DFT results

crystal; system; method; remark; result
amorphous LaAlO3; P on Al's site, mean over sites; HSE06; "this method missed its lab check; a learned potential made the glass; only 2 of 6 sites gave a value"; "vertical level position in the gap measured from E_V, charge change +1 to +2 1.04 eV; vertical defect level below E_c, charge state +1 to +2 4.22 eV; vertical level position in the gap measured from E_V, charge change +1 to 0 4.91 eV; vertical defect level below E_c, charge state +1 to 0 0.35 eV"
melt-quenched amorphous O60Sc40; F on the O site (F_{O}), site-averaged; HSE06; "this method missed its lab check; a learned potential made the glass; only 2 of 6 sites gave a value"; "vertical level position in the gap measured from E_V, charge change 0 to +1 3.76 eV; vertical defect level below E_c, charge state 0 to +1 1.79 eV"
melt-quenched amorphous O75W25; Cl on the O site (Cl_{O}), site-averaged; HSE06; "this method missed its lab check; a learned potential made the glass"; "vertical level position in the gap measured from E_V, charge change 0 to +1 2.14 eV; vertical defect level below E_c, charge state 0 to +1 1.61 eV"
InGaZnO glass (atomic ratio In:Ga:Zn:O = 14.3:14.3:14.3:57.1); substitutional W on the In site (W_{In}), site-to-site average; HSE06; "this method missed its lab check; a learned potential made the glass"; "vertical level position in the gap measured from E_V, charge change +2 to +3 1.11 eV; vertical defect level below E_c, charge state +2 to +3 1.58 eV; vertical level position in the gap measured from E_V, charge change +1 to +2 1.76 eV; vertical defect level below E_c, charge state +1 to +2 0.89 eV"
melt-quenched amorphous Al40O60; Cl interstitial (Cl_{i}), site-averaged; HSE06; "this method missed its lab check; a learned potential made the glass; only 1 of 6 sites gave a value"; "vertical level position in the gap measured from E_V, charge change 0 to +1 -0.67 eV; vertical defect level below E_c, charge state 0 to +1 5.99 eV; vertical level position in the gap measured from E_V, charge change -1 to 0 -0.05 eV; vertical defect level below E_c, charge state -1 to 0 5.49 eV"